Compound; Symmetry; Case; Functional; Distance of the deepest charge transition level from the closer band edge, calculated with DD-RSH-CAM [eV]
orthorhombic Ag3AsS4 (silver thioarsenate); #31; interstitial N; the study of a defect in DD-RSH-CAM (with r2SCAN's lattice and size correction); 0.52